First-principles data

Compound & Symmetry & Case & Functional & Remark & Result \\
\hline
Cs$_3$FO$_4$Te & P-43m, #215 & - & r²SCAN & doubtful & hole effective mass m$_h$* harmonically averaged over directions 2.739 m_0 \\
AcCs$_2$O$_6$Pu & Fm-3m, #225 & neutral Vac$_{\mathrm{Ac}}$ center, Ac-rich & r²SCAN & - & defect formation energy without geometry optimisation 14.38 eV; change in net magnetisation 1 Bohr magnetons \\
Ge$_{11}$O$_{48}$Sn$_{12}$Te & P1, #1 & - & B3LYP & - & formation energy per atom -1.56 eV per atom \\
CoCu$_2$Sc$_3$ & P4/mmm, #123 & - & r²SCAN & - & formation energy per atom -0.29 eV per atom \\
Ni$_2$Si$_2$Tb & I4/mmm, #139 & - & r²SCAN & - & lowest mode Grüneisen parameter among Γ-point phonons above 50 cm⁻¹ 1.34; Grüneisen parameter γ of the highest Γ-point mode 2.29; pressure derivative of the highest zone-centre vibrational frequency 6.00 cm⁻¹ per GPa; ω$_{max}$(Γ) without LO-TO splitting 385 1/cm; pressure coefficient of the highest-frequency Raman mode 6.00 cm⁻¹ per GPa; B (hydrostatic compression) 147 GPa \\
Al$_2$SnZr$_5$ & I4/mcm, #140 & - & r²SCAN & - & G-modulus 57.4 GPa; Young's modulus of elasticity 145 GPa; lateral contraction ratio ν 0.27; mass per unit volume 6.08 g/cm3; hydrostatic bulk modulus 104 GPa; universal anisotropic index 0.43 \\
ordered Na$_{0.5}$Li$_{1.5}$Te & P-4m2, #115 & - & GGA-PBEsol & - & minimum optical phonon frequency ω$_{min}$ at the Γ point (imaginary modes negative) 65.35 1/cm; mean high-frequency relative permittivity 4.860; n$_{avg}$ (long-wavelength limit, mean over directions) 2.205; n$_e$ − n$_o$ -0.004 \\
CaN$_2$Ti & Pmmn, #59 & - & r²SCAN & - & Bader volume averaged over Ca sites 13.0 Å^3; Bader volume averaged over Ti sites 7.8 Å^3; Bader volume averaged over N sites 16.3 Å^3 \\
GaO$_6$Sc$_3$ & R-3, #148 & Mg$_{\mathrm{Ga}}$ center, site 3b at 0 0 0.5, in the growth that favours it most & r2SCAN with HSE06 band edges & further charges may be stable & formation energy (charge +1, Fermi level at VBM) 2.21 eV; formation energy (charge 0, Fermi level at VBM) 2.18 eV; formation energy (charge -1, Fermi level at VBM) 3.01 eV \\
C$_8$H$_7$N$_3$ & P2$_1$/c, #14 & - & r2SCAN+rVV10 shifted to the HSE06 gap & - & long-wavelength limit of the optical refractive index n$_∞$ 1.83; clamped-ion dielectric permittivity ε(∞) 3.36; real part of the complex refractive index at 589 nm 1.89; optical anisotropy Δn in the long-wavelength limit 0.441; birefringence at 589 nm 0.507; Abbe value 20 \\
rubidium molybdate & C2/m, #12 & - & r²SCAN & - & lattice vibrational free energy at 50 K 54 meV atom⁻¹; lattice vibrational free energy at 100 K 49 meV atom⁻¹; lattice vibrational free energy at 200 K 30 meV atom⁻¹; lattice vibrational free energy at 298 K 1 meV atom⁻¹; lattice vibrational free energy at 600 K -123 meV atom⁻¹; lattice vibrational free energy at 1000 K -344 meV atom⁻¹ \\
MnPtS$_2$ & R-3m, #166 & no spin & mBEEF & - & density of states within about 0.4 eV of the Fermi energy 1.199 states/eV per atom \\
Al$_3$NP$_2$ & P3m1, #156 & at 10 GPa & HSE & - & volumetric change -7.691 % \\
LaO$_7$YZr$_2$ & Imma, #74 & - & HSE & - & clamped-ion dielectric permittivity ε(∞) 4.14; n 2.03; n$_{max}$ − n$_{min}$ 0.001; electronic zero-frequency reflectivity R(0) 0.116; electronic polarizability 18.5 Å³ per formula unit \\
CaF2 & Fm-3m & Pd migration by the interstitial mechanism, fluorite-type, charge +2, unpaired electrons: 2 & HSE & r2SCAN's barrier changed by -0.37 eV from the smaller supercell to the larger, so it may not be converged in the cell's size & energy barrier for three-dimensional migration 2.30 eV \\
Cu2CoTe3 & C2/m & - & r²SCAN & - & average net Bader charge per Cu atom 0.18 e; average net Bader charge per Co atom 0.24 e; average net Bader charge per Te atom -0.20 e \\
BiK$_3$O$_3$ & I-43m, #217 & - & r2SCAN + SOC & - & valence-band spin splitting Δ$_v$ 0.00 meV; CB spin splitting 0.00 meV \\
Ge$_2$LaLi & Pnma, #62 & - & r²SCAN & - & resistivity ρ$_a$ at T = 300 K 120 uOhm cm; electrical resistivity along the b axis at 300 K 48 uOhm cm; resistivity parallel to c at 300 K 150 uOhm cm \\
ordered Sc$_2$Se$_{0.5}$S$_{2.5}$ & C2/m, #12 & - & r²SCAN & - & V/N 22.2 Å³ per atom \\
CrMo$_2$S$_4$Se$_2$ & R3m, #160 & - & r2SCAN+rVV10 & - & shortest Mo–S bond length 2.41 Å; shortest Cr–Se bond length 2.44 Å \\
AgCuF$_4$ & P2$_1$/c, #14 & - & PBEsol+U & - & position of the strongest infrared absorption band 507 1/cm; integrated molar absorption coefficient of the strongest IR band 258 km/mol; total infrared absorption intensity 1343 km/mol; highest longitudinal-optic (LO) polar mode frequency 556 1/cm \\
CNTSe & P1, #1 & - & r²SCAN & - & net spin moment 0.00 μB/atom \\
Mg$_2$MnMoO$_6$ & P1, #1 & - & r2SCAN+U and HSE06 & - & position of the strongest infrared absorption band 470 1/cm; integrated molar absorption coefficient of the strongest IR band 1105 km/mol; total infrared absorption intensity 11038 km/mol; highest longitudinal-optic (LO) polar mode frequency 815 1/cm \\
Bi$_3$GePd$_4$Sr$_2$ & P-4m2, #115 & - & r²SCAN & - & free-carrier plasma frequency 4.30 eV; Fermi-surface rms average of v$_F$ 5.74 ×10⁵ m/s; ρ$_{0λ}$ product 16.2 ×10⁻¹⁶ Ω m²; plasma frequency along the direction where it is lowest 2.74 eV; ħω_p (max) 4.89 eV; ρ × λ (best axis) 12.8 ×10⁻¹⁶ Ω m² \\